First-principles data

At the DD-RSH-CAM level, a lithium-on-magnesium antisite (LiMg) in Li2MgSi [P-43m] (direct coordinates 0 0.5 0.5, Wyckoff symbol 3c) shows an acceptor ionization energy (0/1-) of 0.00 eV and a charge-state transition level (0/1-) under the CBM of 0.44 eV.
At the r²SCAN+U level, Fe2O(PO4) [C2/c] (at 300 K) shows a cutoff frequency for 50% of the phonon heat transport in 100 nm grains of 106 cm^-1 and a cutoff frequency for 90% of the phonon heat transport in 100 nm grains of 244 cm^-1.